Computed values

Task: estimate the r²SCAN+rVV10 result for cubic Rb2AgAsCl6 (Fm-3m).
Answer: volume of the unit cell 1075 Å³ and number of atoms in the cell 40

Task: estimate the GFN1-xTB (tight binding) result for monoclinic W3MoS5Se3 (Cm).
Answer: volume of the unit cell 427.6 Å³ and number of formula units Z 2

Q: What does GAM give for monoclinic TaW7 (C2/m)?
A: The volume of the unit cell (16 atoms) is 258.3 Å³.

Task: estimate the PBE result for rhombohedral hafnium diboride (R-3m).
Answer: volume of the unit cell (hexagonal axes, Z = 6) 195.8 Å³ and volume per atom 10.88 Å³

Q: What does r²SCAN give for monoclinic Sc17CO6N10 (C2/m)?
A: The volume of the unit cell is 767.0 Å³ and the number of formula units Z is 2.

Q: What does r²SCAN give for Ba2Sr2HfZr3O12 (P21)?
A: The volume of the unit cell is 573.6 Å³ and the number of atoms in the cell is 40.

Task: estimate the MACE-MPA-0 (machine-learned potential) result for trigonal Al2NP (P3m1).
Answer: volume of the unit cell 60.80 Å³, number of formula units Z 1 and volume per atom 15.20 Å³

Task: estimate the rev-vdW-DF2 result for orthorhombic GaB7N4As4 (Pmm2).
Answer: volume of the unit cell 217.5 Å³ and number of formula units Z 1

Task: estimate the SevenNet-l3i5 (machine-learned potential) result for monoclinic NaAgGaAlO4 (C2).
Answer: volume of the unit cell (48 atoms) 641.9 Å³

Task: estimate the r²SCAN+D4 result for trigonal LiBiSeI2 (P3c1).
Answer: volume of the unit cell 2437 Å³ and number of atoms in the cell 70

Q: What does SCAN give for Cu3Au-type Sc3In?
A: The volume of the unit cell is 91.61 Å³, the number of formula units Z is 1 and the volume per atom is 22.90 Å³.

Q: What does r²SCAN+rVV10 give for monoclinic Ge4SSe3 (P2_1/m)?
A: The volume of the unit cell is 370.0 Å³ and the number of formula units Z is 2.

Task: estimate the WC result for 2H-copper(I) aluminate (P6_3/mmc).
Answer: volume of the unit cell (8 atoms) 79.89 Å³

Task: estimate the r²SCAN result for tetragonal bismuth copper oxytelluride (P4/nmm).
Answer: volume of the unit cell 156.3 Å³ and number of formula units Z 2

Task: estimate the PBEsol result for tetragonal NbMo4Pt2Ru (P-4m2).
Answer: volume of the unit cell 122.3 Å³ and number of atoms in the cell 8

Task: estimate the r²SCAN+rVV10 result for triclinic C5H2NBrCl4 (P1).
Answer: volume of the unit cell 232.1 Å³ and number of formula units Z 1

Task: estimate the PBEsol result for Ti10B5CSi4 (Pm).
Answer: volume of the unit cell (20 atoms) 259.0 Å³

Task: estimate the LDA result for rhombohedral InAl4SbAs4 (R3m).
Answer: volume of the unit cell (hexagonal axes, 30 atoms) 735.5 Å³

Task: estimate the r²SCAN result for Ag3SiTe4 (I-42m).
Answer: volume of the unit cell 488.6 Å³, number of formula units Z 2 and volume per atom 30.54 Å³

Q: What does HSE06 give for rhombohedral AlRhF6 (R-3)?
A: The volume of the unit cell (hexagonal axes) is 278.1 Å³, the number of atoms in the cell is 24 and the volume per atom is 11.59 Å³.

Task: estimate the r²SCAN result for rhombohedral Pb7S2Se2Te3 (R-3m).
Answer: volume of the unit cell (hexagonal axes) 1293 Å³, number of atoms in the cell 42 and volume per atom 30.80 Å³

Task: estimate the PBEsol result for trigonal InMnVF6 (P-31c).
Answer: volume of the unit cell (18 atoms) 294.1 Å³ and volume per atom 16.34 Å³

Q: What does r²SCAN+rVV10 give for monoclinic zirconium oxide (P2_1/m)?
A: The volume of the unit cell (Z = 2) is 70.26 Å³.

Task: estimate the r²SCAN+rVV10 result for triclinic In2Ga3AlAs6 (P1).
Answer: volume of the unit cell 290.9 Å³ and number of atoms in the cell 12